Computed values

PET-OMat-S (machine-learned potential) run on CuInSe2 [R3m] finished: unit cell volume (hexagonal axes, 12 atoms) = 303.6 Å³
r2SCAN+rVV10 run on Tl3Ge3S2 [P-3m1, trigonal] finished: unit cell volume (16 atoms) = 433.1 Å³